Calculated properties

We ran r2SCAN with HSE06 band edges on an oxygen self-interstitial (O_{i}) in HfMg2O4 in No. 12 (remark: further charges may be stable) and found that its N_unpaired (q = +1) is 1, its N_unpaired (q = 0) is 0.00 and its N_unpaired (q = -2) is 0.00.
We ran r²SCAN on Ir3RhY4 in No. 123 and found that its number of electrons in occupied 4d states per Y atom is 2.1, its band center ε_4d − E_F of occupied Y states is -2.78 eV, its number of electrons in occupied 4d states per Rh atom is 8.4, its band center ε_4d − E_F of occupied Rh states is -2.32 eV, its number of electrons in occupied 5d states per Ir atom is 8.1 and its band center ε_5d − E_F of occupied Ir states is -2.59 eV.
We ran r²SCAN on LaYFe2Si4 in Pm and found that its shear elastic modulus is 65.2 GPa, its Young's modulus E is 160 GPa, its negative ratio of transverse to axial strain is 0.23, its mass per unit volume is 5.39 g cm⁻³, its incompressibility K is 96.6 GPa and its A_U is 0.36.
When FeIr2Si in No. 123 is calculated with r²SCAN, the iron electric field gradient (V_zz) is 4.21 ×10²¹ V/m², the η of the EFG at Fe is 0.00 and the η of the EFG at Si is 0.00.
When Ru3Zn in No. 187 is calculated with GGA-PBEsol, the elastic stiffness c13 is 138.4 GPa, the elastic stiffness c33 is 471.1 GPa, the elastic stiffness c44 is 109.8 GPa, the Poisson's ratio (Voigt–Reuss–Hill average) is 0.265, the longitudinal wave velocity of the polycrystalline aggregate is 6.333 km/s and the aggregate shear-wave velocity V_S is 3.582 km/s.
We ran r2SCAN+rVV10 on Cs3I4In in No. 65 and found that its ΔE(VB1–VB2) is 0.80 eV.
When KPt2S3 in No. 166 is calculated with r²SCAN, the effective mass of conduction electrons within the a–b plane is 0.42 m₀ and the electron effective mass m_e* along the c direction is 1.1 m₀.
When CaIn4Mg3 in No. 123 is calculated with r²SCAN, the ρ × λ (worst axis) is 12.4 ×10⁻¹⁶ Ω m².